DFT results

[r²SCAN] tetragonal VRhPdAu (#99): Néel point = 75 K, magnon bandwidth = 346 meV
[r²SCAN+U+rVV10] monoclinic CsAgMnCl4 (#11): Néel point = 1.4 K, mean-field critical temperature = 3.3 K, Curie-Weiss temperature θCW = -5.8 K, magnon bandwidth = 0.40 meV, speed of the fastest magnons = 0.27 km/s, lowest spin-wave speed c_min = 0.04 km/s
[r²SCAN] MgFeAs (P4/nmm): Néel point = 993 K, mean-field critical temperature = 2000 K, Curie-Weiss temperature θCW = 1910 K, magnon bandwidth = 524 meV, speed of the fastest magnons = 13 km/s, lowest spin-wave speed c_min = 7.2 km/s
[r²SCAN+U] rhombohedral Na3Ag3MnCl8 (#166): Néel point = 0.23 K, mean-field critical temperature = 0.64 K, Curie-Weiss temperature θCW = -1.9 K, magnon bandwidth = 0.13 meV, speed of the fastest magnons = 0.11 km/s
[r²SCAN] orthorhombic ScFe2Si2 (#57): Néel point = 717 K, mean-field critical temperature = 1650 K, Curie-Weiss temperature θCW = 376 K, magnon bandwidth = 707 meV, speed of the fastest magnons = 78 km/s, lowest spin-wave speed c_min = 54 km/s
[r²SCAN] trigonal CaIr2O6 (#162): Néel point = 143 K, mean-field critical temperature = 451 K
[r²SCAN] tetragonal Ag3IrO4 (#91): Néel point = 260 K, mean-field critical temperature = 439 K, Curie-Weiss temperature θCW = 238 K, magnon bandwidth = 210 meV, speed of the fastest magnons = 28 km/s, lowest spin-wave speed c_min = 20 km/s
[r²SCAN] trigonal AgPtSbO6 (#163): Néel point = 114 K, mean-field critical temperature = 138 K, Curie-Weiss temperature θCW = -72 K, magnon bandwidth = 73 meV, lowest spin-wave speed c_min = 30 km/s
[r²SCAN] Ti4CoGe (P4/mcc) (remark: With all its spins parallel, the crystal lies 9.6 meV per spin above this order in r2SCAN, which is far less than in the model. So its spins don't follow the model, and none of these values can be relied on): Néel point = 177 K, mean-field critical temperature = 260 K, Curie-Weiss temperature θCW = 69 K, magnon bandwidth = 311 meV, speed of the fastest magnons = 30 km/s
[r²SCAN+U] orthorhombic RbMnZrF7 (#63): Néel point = 0.67 K, mean-field critical temperature = 1.4 K, Curie-Weiss temperature θCW = -1.9 K
[r²SCAN+U] ZnNi2AsO6 (P1): Néel point = 98 K, mean-field critical temperature = 155 K, Curie-Weiss temperature θCW = 38 K, magnon bandwidth = 98 meV, speed of the fastest magnons = 9.3 km/s
[r²SCAN+U] triclinic Ca2Fe(PO4)2·2H2O (#2): Néel point = 1.5 K, mean-field critical temperature = 6.9 K, Curie-Weiss temperature θCW = -6.6 K, magnon bandwidth = 0.92 meV, speed of the fastest magnons = 0.73 km/s, lowest spin-wave speed c_min = 0.06 km/s